Simulation summary

r2SCAN meta-GGA predicts that InFeTeO6 in P-42_1m has a magnetization M of 0.00 μB/atom.
r2SCAN meta-GGA predicts that PtRh2Mn in P4/mmm has a ΔHf of -0.35 eV per atom.
r2SCAN+rVV10 gives CeBr8 in C2/c a cohesive energy per atom of 2.73 eV per atom and a density of 4.05 g/cm^3.
r2SCAN meta-GGA gives ZnAgCa2F8 in P-1 a μ0M of 0.074 T.
r2SCAN+rVV10 predicts that C15H10F5NO in Cc has a [10−1] hole mass of 8.3 m₀, a hole eff. mass (18° from [101]) of 16 m₀ and a hole eff. mass (b direction) of 18 m₀.
r2SCAN meta-GGA predicts that In3PtMg12 in P4/mmm has a width of the photon-energy range with hyperbolic dispersion of 0.00 eV and an interband ε2 averaged over 800–2500 nm of 56.
HSE06 hybrid DFT gives Sr on the Ta site in TaSr2N3 in C2/c a (+3/+2) thermodynamic transition level above the valence band edge of 1.09 eV, a (+3/+2) thermodynamic transition level below the conduction band edge of 2.42 eV, a (0/−3) thermodynamic transition level above the valence band edge of 2.42 eV and a (0/−3) thermodynamic transition level below the conduction band edge of 1.09 eV.
r2SCAN meta-GGA gives Nb3Se4 in P6_3/m an electrical resistivity along the a axis at 300 K of 2600 micro-ohm cm and a resistivity ρc at T = 300 K of 140 micro-ohm cm.